With DFT (LDA), we obtain for InNbF3 in Pm-3m, #221 (remark: doubtful: the cell is unstable against strain in DFT) an elastic constant C11 of 174.8 GPa, an elastic constant C12 of 75.39 GPa and an elastic constant C44 of -31.70 GPa. Calculations on AgZrO5P in C2/c, #15 with DFT (r2SCAN) yield an elastic constant (C46) of -0.1 GPa.